DFT results

## Mg3AgAl3Ge2 (P-62m)
r2SCAN results
incompressibility: 75 GPa